Calculated properties

At the r2SCAN with HSE06 band edges level, AgHg2AlS4 (I-42m, tetragonal) shows a p type limit above valence band of 0.67 eV and a n type limit below conduction band of 0.01 eV.